intermetallic LaNiSn (Pnma), isolated Si solute atom / r2SCAN (remark: it replaces Sn; with a chemical potential of -0.92 eV for the replaced atom) / enthalpy of solution from the pure element -0.94 eV
VW2Si6 (C222) / r2SCAN / interband part of Im ε(ω) at a photon energy of 0.5 eV 25 / interband part of Im ε(ω) at a photon energy of 0.75 eV 10 / interband part of Im ε(ω) at a photon energy of 1 eV 4.9 / interband part of Im ε(ω) at a photon energy of 1.25 eV 3.8 / interband part of Im ε(ω) at a photon energy of 1.5 eV 11 / interband part of Im ε(ω) at a photon energy of 2 eV 27